DFT results

Fe₇CoN₂ (iron cobalt nitride) (space group I4/mmm, no. 139) was studied in rev-vdW-DF2, where its magnetic moment equals 1.78 μB/atom. Within rev-vdW-DF2, intermetallic Li₂BaZn (space group R3m, no. 160) is found to have a magnetic moment of 0.00 μB/atom. Within r2SCAN meta-GGA, intermetallic Co₂Rh₅Pt₂ (space group C2/m, no. 12) is found to have a magnetic moment of 0.86 μB/atom. CuCo2FeCr8S16 (space group R3m) was studied in r2SCAN meta-GGA, where its magnetic moment equals 0.46 μB/atom. CrAlH₆ (chromium aluminum hydride) (space group R3̄, no. 148) was studied in AK13, where its magnetic moment equals 0.38 μB/atom. intermetallic Ti₂PdCu₃ (space group C2/c, no. 15) was studied in r2SCAN meta-GGA, where its magnetic moment equals 0.00 μB/atom. MnNb₂N₃ (manganese niobium nitride) (space group Pca2₁, no. 29) was studied in r2SCAN meta-GGA, where its magnetic moment equals 0.00 μB/atom. Y₄ZnTe₃ (yttrium zinc telluride) (space group Pm3̄m, no. 221) was studied in r²SCAN+rVV10, where its magnetic moment equals 0.00 μB/atom. intermetallic VCo (space group Pm3̄m, no. 221) ([111] axis strained uniaxially by +3%) was studied in r²SCAN+SOC, where its magnetic moment equals 0.98 μB/atom. Within r²SCAN+rVV10, neptunium diantimonide (NpSb₂) (space group Cmce, no. 64) is found to have a magnetic moment of 0.00 μB/atom. Within r2SCAN meta-GGA, ScV2Ga4 (space group I4/mmm) is found to have a magnetic moment of 0.00 μB/atom. RbCu₂NbTe₄ (rubidium copper niobium telluride) (space group Ama2, no. 40) was studied in r²SCAN+rVV10, where its magnetic moment equals 0.00 μB/atom. Within r2SCAN meta-GGA, intermetallic Pt₃SnBi₂ (space group Cmcm, no. 63) is found to have a magnetic moment of 0.00 μB/atom. Within DFT (PBEsol), a (112̄0)-oriented film of BrCuO₂ (around 9 Å in thickness, indices relative to the ordered structure's axes, outermost Cu exchanged for Co) is found to have a magnetic moment of 0.24 μB/atom. Within r2SCAN meta-GGA, O₃SbY (space group Pnma, no. 62) is found to have a magnetic moment of 0.00 μB/atom. Within r2SCAN meta-GGA, intermetallic TiCo₄Al₃ (space group I4/mmm, no. 139) is found to have a magnetic moment of 0.00 μB/atom. Within DFT-LDA, Cs₂CaMnBr₆ (cesium calcium manganese bromide) (space group P3̄m1, no. 164) is found to have a magnetic moment of 0.50 μB/atom. Within r2SCAN meta-GGA, Sc3SnO (space group Pm-3m) is found to have a magnetic moment of 0.00 μB/atom. NiO₈S₂Tl (space group C2/m, no. 12) was studied in r²SCAN+U, where its magnetic moment equals 0.08 μB/atom. Within r2SCAN meta-GGA, MoCr2Ge (space group P42/mmc) is found to have a magnetic moment of 0.00 μB/atom. silver metasilicate (Ag₂SiO₃) (space group Cmc2₁, no. 36) was studied in r²SCAN+rVV10, where its magnetic moment equals 0.00 μB/atom. intermetallic ZrIrPtNi (space group Pmmm, no. 47) was studied in HSE06 hybrid DFT, where its magnetic moment equals 0.21 μB/atom. Within HSE06 hybrid DFT, Ca₄RuO₆ (calcium ruthenium oxide) (space group R3̄c, no. 167) ([0001] axis strained by -2.4%, remaining dimensions unchanged) is found to have a magnetic moment of 0.18 μB/atom. Within r²SCAN+rVV10, parkerite-type Bi₂Ni₃Se₂ is found to have a magnetic moment of 0.00 μB/atom. ScVO (scandium vanadium oxide) (space group P4/nmm, no. 129) was studied in r2SCAN meta-GGA, where its magnetic moment equals 0.00 μB/atom. Th₂Rh₆B (thorium rhodium boride) (space group Fm3̄m, no. 225) was studied in r2SCAN meta-GGA, where its magnetic moment equals 0.11 μB/atom. VInSbF6 (space group P3) was studied in DFT (PBEsol), where its magnetic moment equals 0.33 μB/atom. Within DFT (PBEsol), intermetallic Fe₂Ir₄Cu₃ (space group C2/m, no. 12) is found to have a magnetic moment of 0.57 μB/atom.